[r2SCAN meta-GGA] CrEuO6Po (P-31c, #163): zz component of the Cr electric-field-gradient tensor in its principal axis system = 0.79 ×10²¹ V/m², Cr quadrupolar asymmetry parameter ηQ = 0.19, Cr NQCC (absolute value) = 2.86 MHz, highest Cr NQR frequency = 1.44 MHz, zz component of the Po electric-field-gradient tensor in its principal axis system = 11.2 ×10²¹ V/m², Po quadrupolar asymmetry parameter ηQ = 0.67